First-principles data

formula	space group	functional	result
tetragonal BaTiO3 (100)/monoclinic Ag2SiS3 (001)	-	r²SCAN+rVV10	work of separation per unit area 0.62 J/m2; shortest interatomic distance across the interface 2.38 Å; interface dipole -0.84 eV
Mn2RhS4	#74	HSE06	computed band gap 0.14 eV
Rh5In4Sn	#123	r2SCAN	computed band gap with SOC 0.00 eV
TiMnAs2	P-3m1	r2SCAN	cell volume per atom 17.4 Å^3/atom